DFT results

Q: What does r²SCAN give for Pt5Ge2 (space group No. 123)?
A: The unit cell volume (Z = 1) is 110.4 Å³ and the volume per atom is 15.77 Å³.

Q: What does BLYP give for MnFeCo (space group I4mm) (remark: doubtful)?
A: The unit cell volume is 68.14 Å³ and the number of formula units Z is 2.

Q: What does SevenNet-l3i5 (machine-learned potential) give for GdLaO2 (space group No. 12)?
A: The unit cell volume is 130.0 Å³, the number of formula units Z is 2 and the volume per atom is 16.25 Å³.

Task: estimate the SCAN+rVV10 result for barium hexafluorostannate (space group No. 225).
Answer: unit cell volume (32 atoms) 748.0 Å³ and volume per atom 23.37 Å³

Task: estimate the r²SCAN result for SrTiInSi2 (space group No. 11).
Answer: unit cell volume (Z = 16) 1727 Å³

Task: estimate the r²SCAN result for MgTiN2 (space group No. 166).
Answer: unit cell volume (hexagonal axes, 12 atoms) 117.2 Å³

Task: estimate the LDA result for rutile germanium oxide.
Answer: unit cell volume (Z = 2) 54.46 Å³ and volume per atom 9.077 Å³

Q: What does PBEsol, at 300 K with vibrations, on the crystal relaxed again in that give for Bi12SiO20 (space group I23)?
A: The unit cell volume is 1039 Å³ and the number of atoms in the cell is 66.

Task: estimate the r²SCAN result for Co8Zn (space group No. 139).
Answer: unit cell volume (Z = 2) 199.1 Å³

Task: estimate the HSE06+D3(BJ) result for Nb4Se3S5 (space group No. 8).
Answer: unit cell volume 447.4 Å³ and number of formula units Z 2

Task: estimate the PBE result for NdRu2Ge2 (space group No. 139).
Answer: unit cell volume 185.9 Å³ and number of formula units Z 2

Task: estimate the PBEsol result for Sr2P2O2S3 (space group No. 12).
Answer: unit cell volume 340.3 Å³ and number of formula units Z 2